First-principles data

## Nb3BaO8 in #38
DFT-r2SCAN results
absolute reflectance anisotropy between polarizations at 633 nm: 3 points
mean interband contribution to Im ε between 800 and 2500 nm: 3.7
mean absorption cross section per unit volume of a small sphere in water at wavelengths from 700 to 1350 nm: 19.8 μm² per μm³
mean absorption cross section per unit volume of a small sphere in water at wavelengths from 400 to 700 nm: 1.4 μm² per μm³

## AuCs9O in #65, wavelength: 633, thickness: 10
DFT-r2SCAN results
absolute reflectance anisotropy between polarizations at 633 nm: 13 points
mean absorption cross section per unit volume of a small sphere in water at wavelengths from 400 to 700 nm: 12.9 μm² per μm³
mean absorption cross section per unit volume of a small sphere in water at wavelengths from 700 to 1350 nm: 42.9 μm² per μm³
mean interband contribution to Im ε between 800 and 2500 nm: 5.2

## AcBaH4 in #123, wavelength: 633, thickness: 10
DFT-r2SCAN results
absolute reflectance anisotropy between polarizations at 633 nm: 3 points